With r²SCAN, we obtain for GeLaNRu2 (Cmcm) a mean Bader charge (La) of 1.65 e, a mean Bader charge (Ru) of -0.12 e, a mean Bader charge (Ge) of -0.13 e and a mean Bader charge (N) of -1.28 e.
Calculations on La3Au7Ge4 (C2/m) with r²SCAN yield a mean Bader charge (La) of 1.65 e, a mean Bader charge (Au) of -0.65 e and a mean Bader charge (Ge) of -0.09 e.